compound	space group	functional	magnetic moment [μB per atom]
LuNiSi₃	Cmmm, orthorhombic	DFT (r2SCAN)	0.00
LiTa₃Au₂H₄	P4/mmm, tetragonal	DFT (r2SCAN)	0.00
β-SrAl₂O₄	P6₃, hexagonal	DFT (r2SCAN)	0.00
MnAlSi	P4/nmm, tetragonal	rSCAN	0.61